Within r2SCAN, Sr₂MgAl (#123) is found to have an interband ε2 (0.5 eV) of 76, an interband ε2 (0.75 eV) of 49, an interband ε2 (1 eV) of 21, an interband ε2 (1.25 eV) of 13, an interband ε2 (1.5 eV) of 13 and an interband ε2 (2 eV) of 12.
LaAu₂Sn₂ (#139) was studied in r2SCAN, where its interband ε2 (3 eV) equals 15 and its interband ε2 (5 eV) equals 5.8.
Within r2SCAN, Sr₂RhZn₃Sn₄ (#115) is found to have an interband ε2 (3 eV) of 11 and an interband ε2 (5 eV) of 6.7.
Within r2SCAN, Sr₂Mg (#123) is found to have an interband ε2 (0.5 eV) of 58, an interband ε2 (0.75 eV) of 24, an interband ε2 (1 eV) of 21, an interband ε2 (1.25 eV) of 14, an interband ε2 (1.5 eV) of 10 and an interband ε2 (2 eV) of 4.2.